Calculated properties

formula, space group, theory, remark, magnetic moment [μB/formula unit]
HgGeSb2, I-42d, r²SCAN+rVV10, -, 0.00
Sr2YFeO6, Fm-3m, r2SCAN, another spin order may be lower, 3.0
WPt3, P-6m2, r2SCAN, -, 0.00
Ta4CN3, P-6m2, r2SCAN, -, 0.00
Sr2SbS2, P4/nmm, r²SCAN+rVV10, -, 0.00
Sr3Tm2Si5, P21/m, r2SCAN, 4f moments left out; the magnetic order is undecided, 0.52
Zn3V2O8, C2/m, r²SCAN+U, -, 0.00
La2LuMg, Fm-3m, r2SCAN, -, 0.00
Tl3PS4, R3m, r2SCAN, -, 0.00
BiThGeTaO8, I-4, r2SCAN, -, 0.00
Nb2Si, I4/mcm, PBEsol, -, 0.00
BaZn2O3, I4/mmm, r²SCAN+rVV10, -, 0.00
CuC4N3, Ima2, r2SCAN, -, 0.00
Co4CuIn3, P3m1, PBEsol, another spin order may be lower, 5.44
CsTiBr3, P63/mmc, PBE, other calculations of this phase find no net moment, 1.49
YMoN3, Pna21, r²SCAN+rVV10, -, 0.00